1. La₂O₂Po (I4/mmm): DFT-r2SCAN number of 2p electrons per oxygen atom in filled states 4.7, DOS-weighted average of E − E_VBM over occupied O 2p states -3.71 eV
2. ordered Hf₀.₅Ti₁.₅Zn (P4/mmm): DFT-r2SCAN number of 5d electrons per hafnium atom in filled states 3.2, centroid of the occupied Hf 5d PDOS (EF = 0) -1.60 eV, number of 3d electrons per titanium atom in filled states 3.0, centroid of the occupied Ti 3d PDOS (EF = 0) -1.34 eV, number of 3d electrons per zinc atom in filled states 9.9, centroid of the occupied Zn 3d PDOS (EF = 0) -7.29 eV
3. cubic perovskite BaRuO3 (Pm-3m): DFT-r2SCAN number of 5p electrons per barium atom in filled states 5.9, centroid of the occupied Ba 5p PDOS (EF = 0) -11.95 eV, number of 4d electrons per ruthenium atom in filled states 5.9, centroid of the occupied Ru 4d PDOS (EF = 0) -4.02 eV, number of 2p electrons per oxygen atom in filled states 5.0, centroid of the occupied O 2p PDOS (EF = 0) -4.14 eV
4. GeSc₂Se (R3̄m): DFT-r2SCAN number of 3d electrons per scandium atom in filled states 1.8, centroid of the occupied Sc 3d PDOS (EF = 0) -2.31 eV, number of 4s electrons per germanium atom in filled states 1.5, centroid of the occupied Ge 4s PDOS (EF = 0) -8.18 eV, number of 4p electrons per germanium atom in filled states 3.4, centroid of the occupied Ge 4p PDOS (EF = 0) -1.69 eV
5. AsBr₅F₆ (C2/c): r2SCAN+rVV10 number of 2p electrons per fluorine atom in filled states 5.6, DOS-weighted average of E − E_VBM over occupied F 2p states -3.94 eV
6. LuRhPo (F-43m): DFT-r2SCAN number of 5d electrons per lutetium atom in filled states 2.1, centroid of the occupied Lu 5d PDOS (EF = 0) -2.96 eV, number of 4f electrons per lutetium atom in filled states 14, centroid of the occupied Lu 4f PDOS (EF = 0) -5.26 eV, number of 4d electrons per rhodium atom in filled states 8.6, centroid of the occupied Rh 4d PDOS (EF = 0) -2.49 eV
7. RbK3Na2As2 (P3m1): r2SCAN+rVV10 number of 4p electrons per arsenic atom in filled states 4.8, DOS-weighted average of E − E_VBM over occupied As 4p states -0.50 eV
8. CaRh₂GaGe (calcium rhodium gallium germanide) (I4mm): DFT-r2SCAN number of 4d electrons per rhodium atom in filled states 8.5, centroid of the occupied Rh 4d PDOS (EF = 0) -2.61 eV, number of 4s electrons per gallium atom in filled states 1.3, centroid of the occupied Ga 4s PDOS (EF = 0) -6.64 eV, number of 4p electrons per gallium atom in filled states 2.3, centroid of the occupied Ga 4p PDOS (EF = 0) -2.91 eV
9. La7AgMn8O24 (Pm-3m): r2SCAN+U number of 4d electrons per silver atom in filled states 9.9, centroid of the occupied Ag 4d PDOS (EF = 0) -3.16 eV, number of 5d electrons per lanthanum atom in filled states 1.1, centroid of the occupied La 5d PDOS (EF = 0) -4.54 eV, number of 4f electrons per lanthanum atom in filled states 0.2, centroid of the occupied La 4f PDOS (EF = 0) -3.51 eV
10. W₃CrB₂ (tungsten chromium boride) (Fmm2): DFT-r2SCAN number of 5d electrons per tungsten atom in filled states 4.9, centroid of the occupied W 5d PDOS (EF = 0) -3.47 eV, number of 3d electrons per chromium atom in filled states 5.1, centroid of the occupied Cr 3d PDOS (EF = 0) -2.30 eV, number of 2p electrons per boron atom in filled states 2.6, centroid of the occupied B 2p PDOS (EF = 0) -4.62 eV
11. ordered Rb₀.₅K₀.₅Br (R3̄m): r2SCAN+rVV10 number of 4p electrons per rubidium atom in filled states 6.0, DOS-weighted average of E − E_VBM over occupied Rb 4p states -8.73 eV, number of 3p electrons per potassium atom in filled states 6.0, DOS-weighted average of E − E_VBM over occupied K 3p states -11.41 eV, number of 4p electrons per bromine atom in filled states 5.8, DOS-weighted average of E − E_VBM over occupied Br 4p states -0.44 eV
12. intermetallic Sc₂Ag₃Ga₂ (Cmmm): DFT-r2SCAN number of 3d electrons per scandium atom in filled states 1.9, centroid of the occupied Sc 3d PDOS (EF = 0) -1.90 eV, number of 4d electrons per silver atom in filled states 9.8, centroid of the occupied Ag 4d PDOS (EF = 0) -5.00 eV, number of 4s electrons per gallium atom in filled states 1.1, centroid of the occupied Ga 4s PDOS (EF = 0) -7.06 eV
13. Bi₄V₂O₁₁ (bismuth vanadium oxide) (P2₁/c): DFT-r2SCAN number of 6s electrons per bismuth atom in filled states 1.8, DOS-weighted average of E − E_VBM over occupied Bi 6s states -7.84 eV, number of 6p electrons per bismuth atom in filled states 1.3, DOS-weighted average of E − E_VBM over occupied Bi 6p states -3.35 eV, number of 3d electrons per vanadium atom in filled states 2.9, DOS-weighted average of E − E_VBM over occupied V 3d states -3.52 eV
14. Ti₄Ta₂Ge₅ (titanium tantalum germanide) (Ibam): DFT-r2SCAN number of 3d electrons per titanium atom in filled states 2.9, centroid of the occupied Ti 3d PDOS (EF = 0) -1.81 eV, number of 5d electrons per tantalum atom in filled states 4.2, centroid of the occupied Ta 5d PDOS (EF = 0) -2.79 eV, number of 4s electrons per germanium atom in filled states 1.4, centroid of the occupied Ge 4s PDOS (EF = 0) -9.31 eV
15. CuHfF₆ (copper hafnium fluoride) (I4/mmm): r2SCAN+U number of 3d electrons per copper atom in filled states 9.0, DOS-weighted average of E − E_VBM over occupied Cu 3d states -2.77 eV, number of 5d electrons per hafnium atom in filled states 1.4, DOS-weighted average of E − E_VBM over occupied Hf 5d states -3.74 eV, number of 2p electrons per fluorine atom in filled states 5.6, DOS-weighted average of E − E_VBM over occupied F 2p states -2.89 eV
16. Y₃MgIn₃Te₈ (yttrium magnesium indium telluride) (R3̄m): r2SCAN+rVV10 number of 5p electrons per tellurium atom in filled states 4.6, centroid of the occupied Te 5p PDOS (EF = 0) -2.39 eV
17. Ba3Eu2Si2N6 (C2/c): DFT-r2SCAN number of 5p electrons per barium atom in filled states 5.9, DOS-weighted average of E − E_VBM over occupied Ba 5p states -13.99 eV, number of 5d electrons per europium atom in filled states 1.2, DOS-weighted average of E − E_VBM over occupied Eu 5d states -3.42 eV, number of 4f electrons per europium atom in filled states 6.8, DOS-weighted average of E − E_VBM over occupied Eu 4f states -0.32 eV
18. As₄Ni₃PdTi₂Zr (Pm): DFT-r2SCAN number of 4d electrons per palladium atom in filled states 9.2, centroid of the occupied Pd 4d PDOS (EF = 0) -3.91 eV, number of 4s electrons per arsenic atom in filled states 1.6, centroid of the occupied As 4s PDOS (EF = 0) -12.21 eV, number of 4p electrons per arsenic atom in filled states 3.8, centroid of the occupied As 4p PDOS (EF = 0) -4.38 eV
19. tetragonal Heusler CoRh₂Sb: DFT-r2SCAN number of 4d electrons per rhodium atom in filled states 8.5, centroid of the occupied Rh 4d PDOS (EF = 0) -2.83 eV, number of 3d electrons per cobalt atom in filled states 7.7, centroid of the occupied Co 3d PDOS (EF = 0) -2.34 eV, number of 5s electrons per antimony atom in filled states 1.5, centroid of the occupied Sb 5s PDOS (EF = 0) -11.05 eV
20. ZnZr₂F₁₁ (zinc zirconium fluoride) (C2/c): DFT-r2SCAN number of 3d electrons per zinc atom in filled states 9.9, DOS-weighted average of E − E_VBM over occupied Zn 3d states -2.13 eV, number of 4d electrons per zirconium atom in filled states 1.4, DOS-weighted average of E − E_VBM over occupied Zr 4d states -3.38 eV, number of 2p electrons per fluorine atom in filled states 5.5, DOS-weighted average of E − E_VBM over occupied F 2p states -2.22 eV
21. intermetallic EuAl₄ (I4/mmm): DFT-r2SCAN number of 5d electrons per europium atom in filled states 1.8, centroid of the occupied Eu 5d PDOS (EF = 0) -2.97 eV, number of 4f electrons per europium atom in filled states 6.8, centroid of the occupied Eu 4f PDOS (EF = 0) -0.61 eV, number of 3p electrons per aluminum atom in filled states 2.1, centroid of the occupied Al 3p PDOS (EF = 0) -3.45 eV
22. TlCrMoF₆ (thallium chromium molybdenum fluoride) (C2/c): r2SCAN+U number of 4d electrons per molybdenum atom in filled states 3.9, DOS-weighted average of E − E_VBM over occupied Mo 4d states -4.07 eV, number of 2p electrons per fluorine atom in filled states 5.6, DOS-weighted average of E − E_VBM over occupied F 2p states -6.08 eV
23. Y4AlSi4 (C2/m): DFT-r2SCAN number of 4d electrons per yttrium atom in filled states 2.2, centroid of the occupied Y 4d PDOS (EF = 0) -2.06 eV, number of 3p electrons per aluminum atom in filled states 2.2, centroid of the occupied Al 3p PDOS (EF = 0) -3.34 eV, number of 3p electrons per silicon atom in filled states 3.0, centroid of the occupied Si 3p PDOS (EF = 0) -2.98 eV
24. intermetallic La₂NiGa₃ (Fmmm): DFT-r2SCAN number of 4s electrons per gallium atom in filled states 1.1, centroid of the occupied Ga 4s PDOS (EF = 0) -6.31 eV, number of 4p electrons per gallium atom in filled states 2.2, centroid of the occupied Ga 4p PDOS (EF = 0) -2.04 eV